Computed values

When IrAl3 [P6_3/mmc, hexagonal] is calculated with r²SCAN, the S11 + S12 at 0 K is 2.26 1/TPa, the elastic compliance S13 at 0 K is -0.30 1/TPa and the elastic compliance S33 at 0 K is 2.86 1/TPa.
We ran r²SCAN on WRu7 [P-6m2, hexagonal] and found that its S11 + S12 at 0 K is 1.48 1/TPa, its elastic compliance S13 at 0 K is -0.42 1/TPa and its elastic compliance S33 at 0 K is 1.76 1/TPa.
When wurtzite aluminum nitride [P6_3mc, hexagonal] is calculated with r²SCAN, the S11 + S12 at 0 K is 2.08 1/TPa, the elastic compliance S13 at 0 K is -0.56 1/TPa and the elastic compliance S33 at 0 K is 2.94 1/TPa.
When La3Ni2B2N3 [I4/mmm, tetragonal] is calculated with r²SCAN, the S11 + S12 at 0 K is 4.75 1/TPa, the elastic compliance S13 at 0 K is -2.50 1/TPa and the elastic compliance S33 at 0 K is 7.27 1/TPa.
We ran r²SCAN on B13C2 [R-3m, rhombohedral] and found that its S11 + S12 at 0 K is 1.64 1/TPa, its elastic compliance S13 at 0 K is -0.26 1/TPa and its elastic compliance S33 at 0 K is 2.27 1/TPa.
We ran r²SCAN on La2ZnO4 [Pnma, orthorhombic] and found that its elastic compliance S11 at 0 K is 8.34 1/TPa, its elastic compliance S22 at 0 K is 7.48 1/TPa, its elastic compliance S33 at 0 K is 11.6 1/TPa, its elastic compliance S12 at 0 K is -2.48 1/TPa, its elastic compliance S13 at 0 K is -3.62 1/TPa and its elastic compliance S23 at 0 K is -2.19 1/TPa.